{"compound": "Na2TiCl4", "space_group": "Pbam", "method": "r2SCAN+U", "root-mean-square displacement of sodium atoms along a at 298 K [angstrom]": 0.150, "root mean square displacement (RMSD) of Na along the crystallographic b axis at 298 K [angstrom]": 0.202, "root-mean-square displacement of sodium along the c axis at 298 K [angstrom]": 0.143, "root-mean-square displacement of titanium atoms along a at 298 K [angstrom]": 0.118, "root mean square displacement (RMSD) of Ti along the crystallographic b axis at 298 K [angstrom]": 0.117, "root-mean-square displacement of titanium along the c axis at 298 K [angstrom]": 0.110}
{"compound": "pyrochlore ytterbium titanate", "method": "optB88-vdW", "ΔE_f [eV atom⁻¹]": -3.35}
{"compound": "SrCaCo", "space_group": "C2/m", "method": "r2SCAN+rVV10", "Ca quadrupolar coupling magnitude [MHz]": 1.95, "highest Ca NQR frequency [MHz]": 0.375, "electric field gradient V_zz at Co [×10²¹ V/m²]": -2.82, "(V_xx − V_yy)/V_zz at the Co site": 0.66, "Co quadrupolar coupling magnitude [MHz]": 28.7, "highest Co NQR frequency [MHz]": 5.86}
{"compound": "V2MnSi6", "space_group": "C222", "method": "r2SCAN meta-GGA", "bulk modulus B_0 [GPa]": 182}
{"compound": "Cd2Sn2BiAs3", "space_group": "C2", "method": "r2SCAN+rVV10", "ΔE_f [eV atom⁻¹]": -0.10}
{"compound": "Rb2CrO4 (rubidium chromate)", "space_group": "Pnma", "method": "r2SCAN meta-GGA", "shear modulus [GPa]": 14, "elastic modulus [GPa]": 36}
{"compound": "K4Ti2ZnAs4", "space_group": "P-42m", "method": "r2SCAN meta-GGA", "theoretical lowest direct bandgap [eV]": 0.49, "theoretical electronic band gap E_g with SOC included [eV]": 0.28}
{"compound": "YB4 (yttrium tetraboride)", "space_group": "P4/mbm", "method": "r2SCAN meta-GGA", "mass density [g/cm^3]": 4.33, "energy relative to the most stable decomposition products [meV/atom]": -115, "E_coh per atom [eV atom⁻¹]": 6.42, "electronic DOS g(E_F) [per eV per atom]": 0.10, "experiment": "density = 4.36 g/cm³ (tetragonal, theoretical density)"}
{"compound": "TiCo2Al5", "space_group": "P2/m", "method": "rMS-RPBEl", "ΔE_f [eV atom⁻¹]": -0.19}
{"compound": "GeBi2Se4", "space_group": "R3m", "method": "DFT-LDA", "cell volume per atom [A^3/atom]": 26.2}
{"compound": "SrMnF6", "space_group": "R-3", "method": "r2SCAN+U", "shear modulus [GPa]": 10.2, "elastic modulus [GPa]": 25.4, "Poisson ratio (ν)": 0.24, "mass density [g/cm^3]": 3.67, "inverse volume compressibility [GPa]": 15.8, "universal anisotropic index": 27, "experiment": "SrMnF6 (BaGeF6 type, R-3m): density = 4.43 g/cm³ (powder, X-ray density)"}
{"compound": "La2ZrO5", "space_group": "Pnma", "method": "r2SCAN meta-GGA", "elastic modulus c11 [GPa]": 193, "elastic modulus c12 [GPa]": 106, "elastic modulus c13 [GPa]": 93.2, "elastic modulus c22 [GPa]": 261, "elastic modulus c23 [GPa]": 121, "elastic modulus c33 [GPa]": 218}
{"compound": "Co2UN2", "space_group": "Cmcm", "method": "r2SCAN meta-GGA", "mass density [g/cm^3]": 10.18, "energy relative to the most stable decomposition products [meV/atom]": 146, "E_coh per atom [eV atom⁻¹]": 5.69, "electronic DOS g(E_F) [per eV per atom]": 0.59}
{"compound": "EuAl2O(BO3)2", "space_group": "R32", "method": "r2SCAN meta-GGA", "ΔE_f [eV atom⁻¹]": -3.04}
{"compound": "BaHfSb2O8", "space_group": "P-3m1", "method": "GGA-PBEsol", "elastic tensor component C33 [GPa]": 91.23, "elastic tensor component C44 [GPa]": 17.56, "Voigt-Reuss-Hill Poisson ratio ν_VRH": 0.332, "longitudinal sound velocity v_l (polycrystalline) [km s⁻¹]": 4.179, "aggregate shear-wave velocity V_S [km s⁻¹]": 2.098, "Debye temperature from elastic wave velocities [K]": 268.8}
{"compound": "AgZn2GaTe4", "space_group": "I-42m", "method": "HSE06 + spin-orbit coupling", "intrinsic electrical conductivity divided by the relaxation time at 900 K [×10¹⁸ per Ω m s]": 0.00034}
{"compound": "Ru2TiAl", "space_group": "P4/mmm", "method": "r2SCAN meta-GGA", "bare Drude plasma energy [eV]": 5.26, "minimum unscreened plasma energy over polarizations [eV]": 4.70, "ħω of the lowest plasmon [eV]": 16.78, "solar energy absorption of an opaque layer [%]": 47, "luminous transmittance T_lum for a 10 nm thin film [%]": 18, "width of the photon-energy range with hyperbolic dispersion [eV]": 0.00}
{"compound": "Ca4Bi3Sb", "space_group": "P3m1", "method": "GGA-PBEsol", "bulk modulus B_0 [GPa]": 36}
{"compound": "Ho5Re2O12", "space_group": "C2/m", "method": "r2SCAN meta-GGA", "ΔE_f [eV atom⁻¹]": -3.23}
{"compound": "ZnBe2Te3", "space_group": "Cc", "method": "HSE06 hybrid DFT", "theoretical lowest direct bandgap [eV]": 3.11, "theoretical electronic band gap E_g with SOC included [eV]": 2.44, "mass density [g/cm^3]": 5.29, "energy relative to the most stable decomposition products [meV/atom]": 14}
{"compound": "TeO3 (tellurium trioxide)", "space_group": "R-3c", "method": "r2SCAN meta-GGA", "d_NN(Te–O) [angstrom]": 1.92}
{"compound": "(110)-oriented ordered Ge0.5Si0.5O2 surface", "space_group": "P2/c", "method": "r2SCAN meta-GGA", "surface energy σ [J/m²]": 1.50}
{"compound": "Zn3RuO4", "space_group": "I4/mmm", "method": "r2SCAN meta-GGA", "magnetic moment [μ_B/atom]": 0.00}
{"compound": "ZrWO4", "space_group": "I41/amd", "system": "T = 600 K", "method": "r2SCAN+U", "50% thermal conductivity accumulation frequency [1/cm]": 105, "90% thermal conductivity accumulation frequency [1/cm]": 423}
{"compound": "RuRh2Pt", "space_group": "I-4m2", "method": "r2SCAN meta-GGA", "ε″ (interband, 0.5 eV)": 276, "ε″ (interband, 0.75 eV)": 114, "ε″ (interband, 1 eV)": 68, "ε″ (interband, 1.25 eV)": 55, "ε″ (interband, 1.5 eV)": 47, "ε″ (interband, 2 eV)": 33}
{"compound": "hexagonal yttrium indium oxide", "space_group": "P63cm", "system": "zirconium substituting for yttrium, 2a site at (0, 0, 0)", "method": "r2SCAN with HSE06 band edges", "charge-state transition level (0/+1) referenced to the VBM [eV]": 3.53, "charge-state transition level (0/+1) under the CBM [eV]": 0.03}
{"compound": "(HNO3)(XeF2)", "space_group": "Pnma", "method": "r2SCAN+rVV10", "cell volume per atom [A^3/atom]": 13.9}
{"compound": "Ag6VF12", "space_group": "R-3", "method": "r2SCAN meta-GGA", "cell volume per atom [A^3/atom]": 14.9}
{"compound": "molybdenum ditelluride (001) [P21/m] grown on chromium aluminum carbide (0001) [P63/mmc]", "method": "r2SCAN+rVV10", "separation work [J/m²]": 2.00, "closest atomic contact across the interface [angstrom]": 2.45, "V_CPD [eV]": 0.11}
{"compound": "La4TcCl5", "space_group": "C2/m", "method": "HSE06 hybrid DFT", "largest unsigned sphere-projected magnetic moment among technetium sites [μB]": 0.33}
{"compound": "Nd2Zn6Ge3", "space_group": "P-62m", "system": "electron transport", "method": "r2SCAN + spin-orbit coupling", "remark": "The undoped crystal's own electrons and holes change the coefficient by 10 μV/K or more up to 10²¹ per cm³ at 300 K, up to 10²¹ at 600 K and up to 10²¹ at 900 K, and the second set's often at heavier doping and lower temperature too. Those values hang on the overlap, and on giving electrons and holes the same relaxation time. r2SCAN can close a real gap", "Seebeck coefficient at 600 K and a carrier concentration of 1e+18 cm⁻³ [uV/K]": -16, "Seebeck coefficient at 600 K and a carrier concentration of 1e+19 cm⁻³ [uV/K]": -17, "Seebeck coefficient at 600 K and a carrier concentration of 1e+20 cm⁻³ [uV/K]": -20, "Seebeck coefficient at 600 K and a carrier concentration of 1e+21 cm⁻³ [uV/K]": -25}
{"compound": "KAg2ZnF5", "space_group": "Immm", "method": "HSE06 hybrid DFT", "theoretical lowest direct bandgap [eV]": 3.52, "theoretical electronic band gap E_g with SOC included [eV]": 3.35}